Calculated properties

According to r2SCAN, harmonic, at constant volume, Fe4Pt (space group I4/m) has a harmonic heat capacity at 298 K by r2SCAN of 114.5 J/(mol K).

According to r2SCAN, Sr4In3Sn (space group Pmm2) has an energy above hull of 25 meV/atom, a cohesive energy of 2.84 eV/atom, a states at Fermi level of 0.32 per eV per atom, an unenhanced Sommerfeld coefficient of 5.92 mJ/(mol K²), a density of 4.71 g/cm³ and a formation energy with spin-orbit coupling of -0.636 eV/atom.